Al1 As2 In5 P4 in P3m1 / MACE-MPA-0 (machine-learned potential) / unit cell volume (12 atoms) 318.3 Å³
Mg4La2PtAg in Amm2 / PET-OMAD-S (machine-learned potential) / unit cell volume 379.4 Å³ / number of formula units Z 2
In2O2BrI in P4mm / PBE+D3(BJ) / unit cell volume 125.9 Å³ / number of formula units Z 1
Ba2NF in R-3m / GGA-PBEsol / unit cell volume (hexagonal axes, 12 atoms) 270.0 Å³ / volume per atom 22.50 Å³
CoPt₄Ni₃Si₄ (cobalt platinum nickel silicide) in Pm / GGA-PBEsol / unit cell volume (12 atoms) 150.3 Å³
CaZnO2 in R-3m / rigid-ion Morse (force field) / unit cell volume (hexagonal axes, Z = 6) 270.1 Å³
SrPtSi₂ (strontium platinum silicide) in R3̄m / BEEF-vdW / unit cell volume (hexagonal axes, 12 atoms) 252.2 Å³ / volume per atom 21.02 Å³
spinel zinc gallate in Fd3̄m / r²SCAN / unit cell volume 580.7 Å³ / number of atoms in the cell 56 / volume per atom 10.37 Å³
intermetallic TaNbRuCu in P2/m / r2SCAN+rVV10 / unit cell volume 60.76 Å³ / number of formula units Z 1 / volume per atom 15.19 Å³
CaLa3Bi3Te in P4/mmm / r²SCAN / unit cell volume 288.8 Å³ / number of atoms in the cell 8
Li₂NbF₆ (lithium niobium fluoride) in P3̄1m / SCAN+rVV10 / unit cell volume 93.28 Å³ / number of formula units Z 1
Sr2YTaO6 in P21/c / revPBE / unit cell volume (Z = 2) 293.0 Å³
intermetallic PtCu₆ in R3̄ / GGA-PBEsol / unit cell volume (hexagonal axes) 250.6 Å³ / number of atoms in the cell 21
I1 K1 O4 in I4₁/a / PET-OMat-S (machine-learned potential) / unit cell volume 445.7 Å³ / number of formula units Z 4
AuO in P42/mmc / r²SCAN / unit cell volume (Z = 2) 60.44 Å³
Cs2 O3 S1 Sc2 in R3̄m / LDA / unit cell volume (hexagonal axes) 617.9 Å³ / number of atoms in the cell 24
Na₃LuBr₆ (sodium lutetium bromide) in R3 / GGA-PBEsol / unit cell volume (hexagonal axes, Z = 3) 895.7 Å³
CdZnO₂ (cadmium zinc oxide) in P4̄m2 / GGA-PBEsol / unit cell volume (4 atoms) 55.58 Å³
LaZr7Si8 in Cm / PET-OMAD-S (machine-learned potential) / unit cell volume (Z = 2) 580.7 Å³
intermetallic LaSc₂Zn in P4/mmm / GGA-PBEsol / unit cell volume (4 atoms) 92.72 Å³
Hf₂TiO₆ (hafnium titanium oxide) in Immm / rSCAN / unit cell volume 182.6 Å³ / number of atoms in the cell 18
F1 Li1 Mn1 Mo1 O4 in Cc / r²SCAN / unit cell volume (32 atoms) 436.5 Å³
MnWB₄ (manganese tungsten boride) in P2₁/m / SevenNet-l3i5 (machine-learned potential) / unit cell volume (12 atoms) 104.7 Å³ / volume per atom 8.729 Å³
intermetallic Ti₃Mn in Cmmm / GGA-PBE / unit cell volume (Z = 2) 122.6 Å³
V₂MoTiN₄ (vanadium molybdenum titanium nitride) in P6̄m2 / GGA-PBEsol / unit cell volume (8 atoms) 72.59 Å³ / volume per atom 9.074 Å³
LaZrCo₂Ge₂ (lanthanum zirconium cobalt germanide) in P3̄m1 / MACE-MPA-0 (machine-learned potential) / unit cell volume (Z = 1) 111.7 Å³
cubic germanium monosulfide in Fm3̄m / r²SCAN / unit cell volume (Z = 4) 156.5 Å³ / volume per atom 19.56 Å³
TiNb₅B₃ (titanium niobium boride) in R3 / r²SCAN / unit cell volume (hexagonal axes, 27 atoms) 394.2 Å³
BaAl2Si2O8 in P-3 / r²SCAN / unit cell volume (13 atoms) 190.1 Å³ / volume per atom 14.63 Å³
Co2 Ge1 Si1 in P2₁ / MACE-MPA-0 (machine-learned potential) / unit cell volume 92.31 Å³ / number of formula units Z 2
Li3SrCuN2 in I41md / r²SCAN / unit cell volume (Z = 4) 378.0 Å³ / volume per atom 13.50 Å³
YbLu2Po4 in P2/m / r2SCAN+rVV10 / unit cell volume (Z = 1) 241.6 Å³